Calculated properties

[PET-OMAD-S+D3(BJ) (machine-learned potential)] CsIBr2 (space group R-3m): unit cell volume (hexagonal axes) = 421.2 Å³, number of formula units Z = 3